Simulation summary

| Compound | Space group | Functional | Result |
|---|---|---|---|
| Cu$_{2}$MgTcO$_{4}$ | C2/c | DFT-r2SCAN | theoretical density 5.57 g/cm³; energy above the convex hull of competing phases -12 meV/atom; atomization energy per atom 4.96 eV/atom |
| Cs$_{4}$OCl$_{2}$ | C2/m | DFT-HSE06 | calculated band gap 2.89 eV |
| GdScPt$_{2}$ | Pnma | DFT-r2SCAN | largest atomic magnetic moment 7.07 Bohr magnetons; μ_0M_s 1.02 T; magnitude of the spin polarization at the Fermi level 8 %; FM stabilisation energy against the most favourable competing order 4 meV per magnetic atom |
| RbSbF$_{6}$ | R$\bar{3}$ | r²SCAN+rVV10 | mean atomic volume 15.3 Å³ per atom |